Simulation summary

We ran MACE-MPA-0 (machine-learned potential) on SiTiV in #216 and found that its unit cell volume (Z = 4) is 209.4 Å³. We ran r2SCAN meta-GGA on GeN2Sr in #19 and found that its volume of the unit cell (16 atoms) is 228.8 Å³. When InPt in #123 is calculated with r2SCAN meta-GGA, the unit cell volume (2 atoms) is 35.48 Å³. We ran PET-OMAD-S (machine-learned potential) on InS in #62 and found that its cell volume is 183.2 Å³ and its number of formula units Z is 4. When CsFe2P2 in #139 is calculated with r2SCAN+rVV10, the cell volume is 215.2 Å³, the number of atoms in the cell is 10 and the volume per atom is 21.52 Å³. When GaTe2Tl in #140 is calculated with vdW-DF2, the unit cell volume (16 atoms) is 581.6 Å³. When Cr3MnPt12 in #229 is calculated with DFT-LDA, the unit-cell volume is 451.3 Å³ and the number of formula units Z is 2. When BC4CuN4 in #215 is calculated with WC, the cell volume V is 155.5 Å³ and the number of atoms in the cell is 10. We ran SevenNet-0 (machine-learned potential) on TiZn6 in #166 and found that its volume of the unit cell (hexagonal axes) is 327.1 Å³ and its number of formula units Z is 3. We ran rVV10 on Ge2SbScTe5 in #156 and found that its volume of the unit cell is 274.6 Å³, its number of atoms in the cell is 9 and its volume per atom is 30.51 Å³. When La5Ag4Sn in P4/mmm is calculated with r2SCAN meta-GGA, the conventional cell volume is 283.7 Å³, the number of atoms in the cell is 10 and the volume per atom is 28.37 Å³. We ran PET-MAD-S 1.6 (machine-learned potential) on BaCd in Pm-3m and found that its unit cell volume is 75.13 Å³ and its number of formula units Z is 1. We ran r2SCAN meta-GGA on C4HfZr4 in #12 and found that its conventional cell volume is 259.9 Å³, its number of formula units Z is 2 and its volume per atom is 14.44 Å³. We ran DFT (PBE) on Cd2SeTe in #156 and found that its unit-cell volume is 133.8 Å³ and its number of formula units Z is 1. When Ba3CrO5 in #140 is calculated with PBE+U, the unit-cell volume (36 atoms) is 639.4 Å³. We ran DFT (PBEsol) on AgCCuY2 in #123 and found that its unit cell volume is 91.55 Å³ and its number of atoms in the cell is 5. We ran r2SCAN meta-GGA on CuMg3Pd4 in #166 and found that its cell volume (hexagonal axes) is 357.4 Å³ and its number of atoms in the cell is 24. When La6ZnInC2 in P4/mmm is calculated with SevenNet-l3i5 (machine-learned potential), the volume of the conventional unit cell is 286.8 Å³ and the number of formula units Z is 1. When PbPdTh in #216 is calculated with r2SCAN meta-GGA, the volume of the conventional unit cell (12 atoms) is 319.9 Å³ and the volume per atom is 26.66 Å³. We ran r2SCAN+rVV10 on CuKLa2S4 in #63 and found that its unit cell volume is 816.3 Å³ and its number of formula units Z is 4. We ran rev-vdW-DF2 on TaS2 in R-3m and found that its cell volume V (hexagonal axes) is 348.4 Å³, its number of formula units Z is 6 and its volume per atom is 19.36 Å³. We ran BEEF-vdW on YSc5Al4 in P4/mmm and found that its unit cell volume is 210.4 Å³, its number of atoms in the cell is 10 and its volume per atom is 21.04 Å³. We ran MACE-MPA-0 (machine-learned potential) on PtPdSi2 in Pmc21 and found that its unit cell volume (8 atoms) is 119.9 Å³. When CaGa4Ru4Sr7 in #160 is calculated with DFT (PBEsol), the unit cell volume (hexagonal axes) is 1500 Å³ and the number of formula units Z is 3.